crystal & symmetry & functional & result & experimental value \\
\hline
pyrochlore Y2Ge2O7 & Fd-3m & r²SCAN, harmonic, at constant volume & constant-volume heat capacity at 298 K (r2SCAN, harmonic approximation) 202 J/(mol K) & - \\
Zr-Rh-Au compound ZrRhAu & #107 & r2SCAN & hull distance 40 meV/atom; atomisation energy per atom 5.57 eV per atom; DOS(E$_{F}$) 0.69 per eV per atom; unrenormalized Sommerfeld coefficient γ$_{0}$ 4.86 mJ/(mol K²); crystallographic density D$_{x}$ 12.31 g/cm^3; ΔE$_{f}$ with SOC -0.737 eV per atom & - \\
Sc2TiN3 & P-3m1 & r²SCAN, harmonic, at constant volume & constant-volume heat capacity at 298 K (r2SCAN, harmonic approximation) 110.4 J/(mol K) & - \\
Pd9CuAg2 & P4/mmm & r2SCAN & hull distance 9 meV/atom; atomisation energy per atom 3.91 eV per atom; DOS(E$_{F}$) 1.09 per eV per atom; unrenormalized Sommerfeld coefficient γ$_{0}$ 30.8 mJ/(mol K²); crystallographic density D$_{x}$ 11.41 g/cm^3 & - \\
La$_{2}$MgHfO$_{6}$ (lanthanum magnesium hafnium oxide) & #14 & r2SCAN & heat capacity at constant volume (50 K) 36 J/(mol K); heat capacity at constant volume (100 K) 91 J/(mol K); heat capacity at constant volume (200 K) 166 J/(mol K); heat capacity at constant volume (298 K) 202 J/(mol K); heat capacity at constant volume (600 K) 235 J/(mol K); heat capacity at constant volume (1000 K) 244 J/(mol K) & - \\
Na$_{3}$Pu$_{3}$SnS$_{8}$ (sodium plutonium tin sulfide) & #166 & r2SCAN & hull distance 21 meV/atom; atomisation energy per atom 4.29 eV per atom; DOS(E$_{F}$) 0.28 per eV per atom; unrenormalized Sommerfeld coefficient γ$_{0}$ 10.1 mJ/(mol K²); crystallographic density D$_{x}$ 5.25 g/cm^3; ΔE$_{f}$ with SOC -1.623 eV per atom & - \\
Ca-Mg-Zn compound Ca$_{6}$MgZn$_{5}$ & #65 & r2SCAN & hull distance 33 meV/atom; atomisation energy per atom 1.99 eV per atom; DOS(E$_{F}$) 0.62 per eV per atom; unrenormalized Sommerfeld coefficient γ$_{0}$ 17.6 mJ/(mol K²); crystallographic density D$_{x}$ 3.22 g/cm^3 & - \\
Cs-Rb-Bi compound CsRb$_{2}$Bi & #225 & r²SCAN+rVV10 & 50 K vibrational entropy 76.4 J/(mol K); 100 K vibrational entropy 138.0 J/(mol K); 200 K vibrational entropy 204.8 J/(mol K); 298 K vibrational entropy 244.4 J/(mol K); 600 K vibrational entropy 313.6 J/(mol K); 1000 K vibrational entropy 364.8 J/(mol K) & - \\
InHfTe$_{2}$ (indium hafnium telluride) & #164 & r²SCAN+rVV10 & hull distance 97 meV/atom; atomisation energy per atom 4.22 eV per atom; DOS(E$_{F}$) 0.36 per eV per atom; unrenormalized Sommerfeld coefficient γ$_{0}$ 3.44 mJ/(mol K²); crystallographic density D$_{x}$ 7.75 g/cm^3; ΔE$_{f}$ with SOC -0.630 eV per atom & - \\
MgYPdRh & F-43m & PBEsol & softest optical mode frequency at q = 0 (negative if unstable) 114.8 cm⁻¹; average linear thermal expansion coefficient at room temperature 12.71 ppm/°C; Grüneisen γ(300 K) 1.875; C$_{P}$(T = 300 K) 98.12 J/(mol K); absolute entropy at 298.15 K 145.40 J/(mol K) & - \\
MgZnGeO4 & P4122 & r2SCAN & 50 K vibrational entropy 4.2 J/(mol K); 100 K vibrational entropy 21.7 J/(mol K); 200 K vibrational entropy 70.0 J/(mol K); 298 K vibrational entropy 115.5 J/(mol K); 600 K vibrational entropy 218.4 J/(mol K); 1000 K vibrational entropy 302.4 J/(mol K) & - \\
Mn-Ni compound MnNi$_{5}$ & #123 & r2SCAN & hull distance 80 meV/atom; atomisation energy per atom 4.47 eV per atom; DOS(E$_{F}$) 0.98 per eV per atom; unrenormalized Sommerfeld coefficient γ$_{0}$ 13.86 mJ/(mol K²); crystallographic density D$_{x}$ 8.81 g/cm^3 & - \\
BaPdAuSb$_{2}$ (barium palladium gold antimonide) & #11 & r²SCAN+rVV10 & hull distance 15 meV/atom; atomisation energy per atom 4.01 eV per atom; DOS(E$_{F}$) 0.34 per eV per atom; unrenormalized Sommerfeld coefficient γ$_{0}$ 4.05 mJ/(mol K²); crystallographic density D$_{x}$ 9.08 g/cm^3; ΔE$_{f}$ with SOC -0.792 eV per atom & - \\
beta-CaB$_{4}$O$_{7}$ & - & r2SCAN & 50 K vibrational entropy 4 J/(mol K); 100 K vibrational entropy 19 J/(mol K); 200 K vibrational entropy 65 J/(mol K); 298 K vibrational entropy 114 J/(mol K); 600 K vibrational entropy 252 J/(mol K); 1000 K vibrational entropy 384 J/(mol K) & CaB4O7 (P21/c): standard entropy 32.2 cal/(mol K) (298 K, crystalline) \\
MgAl$_{2}$S$_{4}$ (magnesium aluminum sulfide) & #166 & r²SCAN+rVV10 & 50 K vibrational entropy 9.1 J/(mol K); 100 K vibrational entropy 38.5 J/(mol K); 200 K vibrational entropy 106.4 J/(mol K); 298 K vibrational entropy 161.0 J/(mol K); 600 K vibrational entropy 273.0 J/(mol K); 1000 K vibrational entropy 359.8 J/(mol K) & - \\
Ni-Au-Zn compound NiAuZn$_{6}$ & #123 & r2SCAN & hull distance 49 meV/atom; atomisation energy per atom 2.26 eV per atom; DOS(E$_{F}$) 0.24 per eV per atom; unrenormalized Sommerfeld coefficient γ$_{0}$ 4.64 mJ/(mol K²); crystallographic density D$_{x}$ 9.82 g/cm^3; ΔE$_{f}$ with SOC -0.150 eV per atom & - \\
Nb-Co-Ga compound NbCo$_{2}$Ga & #139 & PBEsol+DMFT & Sommerfeld coefficient 28.432 mJ/(mol K²) & - \\
Ti$_{2}$PdGe$_{2}$ (titanium palladium germanide) & #12 & r2SCAN & hull distance 108 meV/atom; atomisation energy per atom 4.84 eV per atom; DOS(E$_{F}$) 0.53 per eV per atom; unrenormalized Sommerfeld coefficient γ$_{0}$ 6.30 mJ/(mol K²); crystallographic density D$_{x}$ 7.21 g/cm^3 & - \\
Be5Zr & P6/mmm & r2SCAN & softest optical mode frequency at q = 0 (negative if unstable) 273.3 cm⁻¹; average linear thermal expansion coefficient at room temperature 8.262 ppm/°C; Grüneisen γ(300 K) 1.175; C$_{P}$(T = 300 K) 103.38 J/(mol K); absolute entropy at 298.15 K 77.34 J/(mol K) & - \\
Y-Sc-Al compound YSc$_{4}$Al$_{5}$ & #123 & r2SCAN & hull distance 21 meV/atom; atomisation energy per atom 4.28 eV per atom; DOS(E$_{F}$) 0.38 per eV per atom; unrenormalized Sommerfeld coefficient γ$_{0}$ 8.9 mJ/(mol K²); crystallographic density D$_{x}$ 3.36 g/cm^3 & - \\
TiNb$_{2}$Sb (titanium niobium antimonide) & #131 & r2SCAN & hull distance 27 meV/atom; atomisation energy per atom 5.39 eV per atom; DOS(E$_{F}$) 1.00 per eV per atom; unrenormalized Sommerfeld coefficient γ$_{0}$ 9.44 mJ/(mol K²); crystallographic density D$_{x}$ 8.13 g/cm^3; ΔE$_{f}$ with SOC -0.362 eV per atom & - \\
Mg2Pd5Sb2 & P4/mmm & r2SCAN & hull distance 228 meV/atom; atomisation energy per atom 3.60 eV per atom; DOS(E$_{F}$) 0.34 per eV per atom; unrenormalized Sommerfeld coefficient γ$_{0}$ 7.29 mJ/(mol K²); crystallographic density D$_{x}$ 8.17 g/cm^3; ΔE$_{f}$ with SOC -0.375 eV per atom & - \\
Ag-Cu-In compound Ag$_{2}$CuIn & #123 & PBEsol & softest optical mode frequency at q = 0 (negative if unstable) 84.50 cm⁻¹; average linear thermal expansion coefficient at room temperature 20.23 ppm/°C; Grüneisen γ(300 K) 2.730; C$_{P}$(T = 300 K) 103.00 J/(mol K); absolute entropy at 298.15 K 173.72 J/(mol K) & - \\
Co3Be2Si & P-3m1 & r2SCAN & hull distance 0.0 meV/atom; atomisation energy per atom 4.84 eV per atom; DOS(E$_{F}$) 0.24 per eV per atom; unrenormalized Sommerfeld coefficient γ$_{0}$ 3.36 mJ/(mol K²); crystallographic density D$_{x}$ 6.80 g/cm^3 & - \\